MoNbW₂ (space group P4mm, No. 99)
functional: PET-OMat-S (machine-learned potential)
volume of the unit cell: 66.13 Å³
number of atoms in the cell: 4